DFT results

GaScO3 (C2/c), positive charge carriers (holes) by r²SCAN + SOC -> Seebeck coefficient at 600 K (doping 1e+18 per cm³) 726 μV/K, Seebeck coefficient at 600 K (doping 1e+19 per cm³) 528 μV/K, Seebeck coefficient at 600 K (doping 1e+20 per cm³) 331 μV/K, Seebeck coefficient at 600 K (doping 1e+21 per cm³) 140 μV/K
Na(CH4ON2)Cl·H2O (C2), electrons by HSE06 + SOC -> Seebeck coefficient at 600 K (doping 1e+18 per cm³) -512 μV/K, Seebeck coefficient at 600 K (doping 1e+19 per cm³) -316 μV/K, Seebeck coefficient at 600 K (doping 1e+20 per cm³) -138 μV/K
soddyite (U2SiO8·2H2O), electrons as charge carriers by HSE06 + SOC (remark: The electrons are so heavy that they may hop rather than move in bands, which the calculation assumes) -> Seebeck coefficient at 600 K (doping 1e+18 per cm³) -819 μV/K, Seebeck coefficient at 600 K (doping 1e+19 per cm³) -621 μV/K, Seebeck coefficient at 600 K (doping 1e+20 per cm³) -422 μV/K, Seebeck coefficient at 600 K (doping 1e+21 per cm³) -223 μV/K
Sr2CrN3 (P-1), holes by r²SCAN + SOC (remark: The undoped crystal's own electrons and holes change the coefficient by 10 μV/K or more up to 10¹⁸ per cm³ at 600 K and up to 10¹⁹ at 900 K, and the second set's often at heavier doping and lower temperature too. Those values, of which some even have their sign reversed, hang on the gap, and on giving electrons and holes the same relaxation time. r2SCAN usually makes a gap too narrow. HSE06 gives these bands a gap of 1.94 eV) -> Seebeck coefficient at 600 K (doping 1e+18 per cm³) 717 μV/K, Seebeck coefficient at 600 K (doping 1e+19 per cm³) 574 μV/K, Seebeck coefficient at 600 K (doping 1e+20 per cm³) 375 μV/K, Seebeck coefficient at 600 K (doping 1e+21 per cm³) 172 μV/K
silver copper sulfide (AgCuS) (Cmcm), electrons as charge carriers by r²SCAN + SOC (remark: The undoped crystal's own electrons and holes change the coefficient by 10 μV/K or more up to 10¹⁹ per cm³ at 600 K and up to 10¹⁹ at 900 K, and the second set's often at heavier doping and lower temperature too. Those values hang on the gap, and on giving electrons and holes the same relaxation time. r2SCAN usually makes a gap too narrow. HSE06 gives these bands a gap of 1.04 eV) -> Seebeck coefficient at 600 K (doping 1e+18 per cm³) -216 μV/K, Seebeck coefficient at 600 K (doping 1e+19 per cm³) -439 μV/K, Seebeck coefficient at 600 K (doping 1e+20 per cm³) -273 μV/K, Seebeck coefficient at 600 K (doping 1e+21 per cm³) -102 μV/K
C7H9N2NaO6 (P-1), positive charge carriers (holes) by HSE06 + SOC -> Seebeck coefficient at 600 K (doping 1e+18 per cm³) 739 μV/K, Seebeck coefficient at 600 K (doping 1e+19 per cm³) 540 μV/K, Seebeck coefficient at 600 K (doping 1e+20 per cm³) 341 μV/K, Seebeck coefficient at 600 K (doping 1e+21 per cm³) 136 μV/K
barium pyrovanadate (Ba2V2O7) (P-1), positive charge carriers (holes) by r²SCAN + SOC (remark: The holes are so heavy that they may hop rather than move in bands, which the calculation assumes) -> Seebeck coefficient at 600 K (doping 1e+18 per cm³) 764 μV/K, Seebeck coefficient at 600 K (doping 1e+19 per cm³) 566 μV/K, Seebeck coefficient at 600 K (doping 1e+20 per cm³) 367 μV/K, Seebeck coefficient at 600 K (doping 1e+21 per cm³) 164 μV/K
CuLa2SbS5 (Ima2), positive charge carriers (holes) by HSE06 + SOC -> Seebeck coefficient at 600 K (doping 1e+18 per cm³) 736 μV/K, Seebeck coefficient at 600 K (doping 1e+19 per cm³) 538 μV/K, Seebeck coefficient at 600 K (doping 1e+20 per cm³) 343 μV/K, Seebeck coefficient at 600 K (doping 1e+21 per cm³) 164 μV/K